r2SCAN0 gives Ba2SrWO6 (C2/m) (+0.75% biaxial strain in the (010) plane) a calculated band gap of 5.34 eV.
r2SCANh gives Cs2NaInI4 (P2/m) (+3% biaxial strain in (001), no Poisson relaxation) a calculated band gap of 3.60 eV.
DFT-HSE06 predicts that ordered MgSb0.5As1.5 (Cmc21) (at a pressure of 0.5 GPa) has a calculated band gap of 1.18 eV.
DFT-r2SCAN predicts that InB2P2Sb (P3m1) has a calculated band gap of 0.00 eV.
HSE06+D3(BJ) gives C4H21NO6 (P21/m) (at a pressure of 0.5 GPa) a calculated band gap of 6.21 eV.
DFT-HSE06 gives Fr2TlMo3F12 (R-3m) a calculated band gap of 3.33 eV.
DFT-r2SCAN predicts that HfGeS2 (R-3m) has a calculated band gap of 0.00 eV.
r2SCAN+rVV10 predicts that Cu2ZnBr4 (I-42m) has a calculated band gap of 1.57 eV.